Cs2SnF4 (cesium tin fluoride) (No. 62)
functional: r2SCAN
total magnetization: 0.00 μB per formula unit

Y3CrAl3Ge2 (yttrium chromium aluminum germanide) (No. 189)
functional: PBE
magnetic moment: 0.00 μB per formula unit

In3Ga5O12 (indium gallium oxide) (No. 230)
functional: r2SCAN
total spin moment: 0.00 μB/formula unit

Y2MgCo2 intermetallic (No. 71)
functional: r2SCAN
net moment per formula unit: 0.00 μB

Ra4ZrTi3O12 (I4mm)
functional: HSE06
magnetic moment per formula unit: 0.00 μB

SrUO4 (R-3m)
functional: HSE06
total magnetic moment: 0.00 μB/formula unit

URuSb2 (uranium ruthenium antimonide) (No. 129)
functional: r2SCAN
total magnetic moment: 0.00 μB/formula unit

U2PN2 (No. 164)
functional: LDA+SOC
magnetic moment: 0.87 μB per formula unit

sulvanite-type Cu3TaSe4 (No. 215)
functional: r²SCAN+rVV10
total spin moment: 0.00 μB/formula unit

CaFeSn intermetallic (No. 129)
functional: PBEsol+SOC
remark: other calculations of this phase find no net moment
total spin moment per formula unit: 2.37 μB

V2O3 (vanadium oxide) (No. 36)
functional: r²SCAN+U
magnetic moment: 4.0 μB/formula unit

MgGa6GeAs8 (F-43m)
functional: r2SCAN
total magnetic moment per formula unit: 0.00 μB

ZrSiPo (No. 129)
functional: HSE06
magnetic moment per formula unit: 0.00 μB

NaAlHfO4 (sodium aluminum hafnium oxide) (No. 62)
functional: HSE06
net magnetic moment: 0.00 μB/formula unit

Co2NiAl intermetallic (No. 12)
functional: PBE
remark: another spin order may be lower
total spin moment: 2.90 μB/formula unit

Pd2Cu2Au intermetallic (No. 129)
functional: r2SCAN
total spin moment per formula unit: 0.00 μB